DFT results

At the r2SCAN with HSE06 band edges level, the V_{Hf} defect in Ca₂HfZrO₆ (P2₁/c) (under the most favorable growth conditions for the defect) shows a defect formation enthalpy with the Fermi energy at midgap of 2.70 eV.
At the r2SCAN with HSE06 band edges level, the F_{O} defect in Li₅AlO₄ (Pbca) (8c site (0.23, 0.24, 0.75), most favorable growth conditions for this defect) shows a defect formation enthalpy with the Fermi energy at midgap of 0.01 eV.
According to r2SCAN with HSE06 band edges, Eu on Sr's site in Ba2SrWO6 (R-3) (in the growth that favours it most) (remark: Its formation energy is below zero at every Fermi level, so either the crystal takes up this defect in bulk, or a competing phase that would limit it isn't listed) has a defect formation enthalpy with the Fermi energy at midgap of -1.16 eV.
At the r2SCAN with HSE06 band edges level, the P_{Si} defect in Ba₃Ca₂Si₂N₆ (C2/c) (under the most favorable growth conditions for the defect) (remark: further charges may be stable) shows a defect formation enthalpy with the Fermi energy at midgap of -0.33 eV.
According to r2SCAN with HSE06 band edges, the V_{P} defect in chalcopyrite ZnSiP₂ (I4̄2d) (under the most favorable growth conditions for the defect) has a defect formation enthalpy with the Fermi energy at midgap of 2.52 eV.
According to r2SCAN with HSE06 band edges, the F_{O} defect in Bi₂MgO₆ (P4₂/mnm) (8j, frac. coords. 0.31 0.31 0.33, atomic μ fixed by the host's decomposition phases) (remark: further charges may be stable) has a defect formation enthalpy with the Fermi energy at midgap of -0.32 eV.
According to r2SCAN+rVV10 with HSE06 band edges, the Zn_{Cu} defect in kesterite AgCuZnSnSe₄ (under the most favorable growth conditions for the defect) has a defect formation enthalpy with the Fermi energy at midgap of 0.25 eV.
At the r2SCAN with HSE06 band edges level, the Cl_{O} defect in xenotime-type HoAsO₄ (under the most favorable growth conditions for the defect) shows a defect formation enthalpy with the Fermi energy at midgap of 2.30 eV.
According to r2SCAN with HSE06 band edges, Li on Mg's site in CuMg2GaSe4 (I-42m) (in the growth that favours it most) (remark: further charges may be stable) has a defect formation enthalpy with the Fermi energy at midgap of 0.16 eV.
According to r2SCAN with HSE06 band edges, N on O's site in Cd5OS4 (I-4m2) (in the growth that favours it most) has a defect formation enthalpy with the Fermi energy at midgap of 2.69 eV.
According to r2SCAN with HSE06 band edges, the S_{O} defect in Si₅O(PO₄)₆ (R3̄) (Wyckoff position 18f (0.02, 0.82, 0.41), at the chemical potential limit most favorable to the defect) (remark: further charges may be stable) has a defect formation enthalpy with the Fermi energy at midgap of 0.92 eV.
At the r2SCAN with HSE06 band edges level, the Mg_{Y} defect in trigonal Y₂O₂S (under the most favorable growth conditions for the defect) (remark: further charges may be stable) shows a defect formation enthalpy with the Fermi energy at midgap of 0.71 eV.
At the r2SCAN with HSE06 band edges level, the C_{P} defect in Ag₂P₃ (C2/m) (4i, frac. coords. 0.32 0 0.03, growth conditions minimizing the defect's E_form) shows a defect formation enthalpy with the Fermi energy at midgap of 2.24 eV.
At the r2SCAN with HSE06 band edges level, the S_{O} defect in α-ZnP₂O₆ (C2/c) (Wyckoff position 8f (0.12, 0.07, 0.66), at the chemical potential limit most favorable to the defect) (remark: further charges may be stable) shows a defect formation enthalpy with the Fermi energy at midgap of 1.08 eV.
At the r2SCAN+rVV10 with HSE06 band edges level, the V_{Zn} defect in HgZnSe₂ (Pna2₁) (under the most favorable growth conditions for the defect) shows a defect formation enthalpy with the Fermi energy at midgap of 1.19 eV.
At the r2SCAN with HSE06 band edges level, the V_{Li} defect in Li₂CaGeO₄ (I4̄2m) (under the most favorable growth conditions for the defect) (remark: further charges may be stable) shows a defect formation enthalpy with the Fermi energy at midgap of 0.40 eV.
At the r2SCAN with HSE06 band edges level, the C_{As} defect in CuGeAsS (R3m) (under the most favorable growth conditions for the defect) shows a defect formation enthalpy with the Fermi energy at midgap of 2.24 eV.
At the r2SCAN with HSE06 band edges level, the Rhᵢ defect in ZnRh₂O₄ (Fd3̄m) (under the most favorable growth conditions for the defect) (remark: further charges may be stable) shows a defect formation enthalpy with the Fermi energy at midgap of 5.79 eV.
According to r2SCAN with HSE06 band edges, Sb on Te's site in Na2Te2O5 (C2/c) (site 8f at 0.19 0.41 0.45, in the growth that favours it most) has a defect formation enthalpy with the Fermi energy at midgap of 1.11 eV.
According to r2SCAN with HSE06 band edges, O on Sb's site in Y3Cu3Sb4 (I-43d) (in the growth that favours it most) has a defect formation enthalpy with the Fermi energy at midgap of 4.01 eV.
According to r2SCAN with HSE06 band edges, the N_{S} defect in MgZn₂S₃ (Imm2) (2b site (0, 0.5, 0.23), under growth conditions most favorable to the defect) has a defect formation enthalpy with the Fermi energy at midgap of 1.56 eV.
According to r2SCAN with HSE06 band edges, the V_{Be} defect in Ag₂BeGeS₄ (I4̄) (under the most favorable growth conditions for the defect) (remark: further charges may be stable) has a defect formation enthalpy with the Fermi energy at midgap of 0.55 eV.
At the r2SCAN with HSE06 band edges level, C on O's site in Y2MoO3(SeO3)3 (P-1) (site 2i at 0.08 0.6 0.38, in the growth that favours it most) (remark: further charges may be stable) shows a defect formation enthalpy with the Fermi energy at midgap of 6.02 eV.
At the r2SCAN+rVV10 with HSE06 band edges level, the Pb_{Bi} defect in BiSb₃Se₆ (P2₁/m) (under the most favorable growth conditions for the defect) shows a defect formation enthalpy with the Fermi energy at midgap of -0.25 eV.
At the r2SCAN+rVV10 with HSE06 band edges level, the Hᵢ defect in 3R-MoSe₂ (under the most favorable growth conditions for the defect) shows a defect formation enthalpy with the Fermi energy at midgap of 1.62 eV.
At the r2SCAN with HSE06 band edges level, the Cl_{S} defect in sulvanite Cu₃NbS₄ (P4̄3m) (under the most favorable growth conditions for the defect) shows a defect formation enthalpy with the Fermi energy at midgap of 1.15 eV.
According to r2SCAN+rVV10 with HSE06 band edges, N on Te's site in Mg2CdZn2Te5 (I-4m2) (site 2c at 0 0.5 0.25, in the growth that favours it most) has a defect formation enthalpy with the Fermi energy at midgap of 1.11 eV.
According to r2SCAN with HSE06 band edges, the Mg_{Ta} defect in corundum-type Mg₄Ta₂O₉ (P3̄c1) (under the most favorable growth conditions for the defect) (remark: further charges may be stable) has a defect formation enthalpy with the Fermi energy at midgap of 2.72 eV.
At the r2SCAN+rVV10 with HSE06 band edges level, the Hᵢ defect in Ba₆Te₃SeS₂ (C2/m) (under the most favorable growth conditions for the defect) shows a defect formation enthalpy with the Fermi energy at midgap of 1.53 eV.
According to r2SCAN+rVV10 with HSE06 band edges, the La_{Sr} defect in cubic antiperovskite Sr₃BiN (under the most favorable growth conditions for the defect) has a defect formation enthalpy with the Fermi energy at midgap of -0.36 eV.
According to r2SCAN with HSE06 band edges, the Mg_{Sr} defect in SrMg₂N₂ (P3̄m1) (under the most favorable growth conditions for the defect) has a defect formation enthalpy with the Fermi energy at midgap of 1.31 eV.
According to r2SCAN with HSE06 band edges, the Baᵢ defect in Ba₂Si (Pnma) (under the most favorable growth conditions for the defect) (remark: further charges may be stable) has a defect formation enthalpy with the Fermi energy at midgap of 1.52 eV.